Computed values

a-Si32.2La4O50.4N13.4
functional: r2SCAN+rVV10
remark: a learned potential made the glass
amorphous limit of thermal conductivity (Cahill–Pohl) at 300 K: 1.1 W/(m·K)
Cahill-Pohl minimum thermal conductivity at high temperature: 1.3 W/(m·K)
longitudinal sound velocity: 6.06 km s⁻¹
vT: 3.54 km s⁻¹

amorphous Ge24Se65Te11
functional: r2SCAN+rVV10
remark: a learned potential made the glass; its conductivities tend to be high
amorphous limit of thermal conductivity (Cahill–Pohl) at 300 K: 0.24 W/(m·K)
Cahill-Pohl minimum thermal conductivity at high temperature: 0.24 W/(m·K)
longitudinal sound velocity: 2.06 km s⁻¹
vT: 1.11 km s⁻¹

a-Si29.6Ba11.5O35.3N23.6
functional: r2SCAN+rVV10
remark: a learned potential made the glass
amorphous limit of thermal conductivity (Cahill–Pohl) at 300 K: 0.94 W/(m·K)
Cahill-Pohl minimum thermal conductivity at high temperature: 1.1 W/(m·K)
longitudinal sound velocity: 5.43 km s⁻¹
vT: 2.99 km s⁻¹

a-La-Nb-Zr-Hf-O (cation ratio La:Nb:Zr:Hf = 50:24:21:5)
functional: r2SCAN+rVV10
remark: a learned potential made the glass
amorphous limit of thermal conductivity (Cahill–Pohl) at 300 K: 0.81 W/(m·K)
Cahill-Pohl minimum thermal conductivity at high temperature: 0.88 W/(m·K)
longitudinal sound velocity: 4.77 km s⁻¹
vT: 2.37 km s⁻¹

a-Hf-Si-Al-O (cation ratio Hf:Si:Al = 53:24:23)
functional: r2SCAN+rVV10
remark: a learned potential made the glass
amorphous limit of thermal conductivity (Cahill–Pohl) at 300 K: 0.96 W/(m·K)
Cahill-Pohl minimum thermal conductivity at high temperature: 1.1 W/(m·K)
longitudinal sound velocity: 4.99 km s⁻¹
vT: 2.69 km s⁻¹